First-principles data

Q: What does DFT (r2SCAN) give for the 151Eu Mössbauer spectrum of EuVO4 (space group I41/amd)?
A: The isomeric shift of Eu referred to EuF₃ is 1.6 mm/s.